Calculated properties

Crystal	Space group	Theory	Result
Zr3Al4C6	R-3m, No. 166	r2SCAN meta-GGA	CIELAB lightness L* 59; CIELAB a* (+ red, − green) 4; CIELAB b* -5; C*ab 6
SrV(AsO4)2	C2/m	r2SCAN+U	minimum arsenic–oxygen bond distance d_min 1.65 Å; minimum vanadium–oxygen bond distance d_min 1.85 Å; minimum strontium–oxygen bond distance d_min 2.56 Å